Formula, Space group, Method, Refractive index at long wavelengths, Electronic permittivity, Refractive index at 589 nm, Birefringence at long wavelengths, Birefringence at 589 nm, Abbe number, measured
orthorhombic NaB3O5, "Pna21, #33", r2SCAN shifted to the HSE06 gap, 1.56, 2.44, 1.57, 0.038, 0.039, 85, "NaB3O5 (phase not stated): refractive index 1.583 (at 589 nm, greatest principal value)"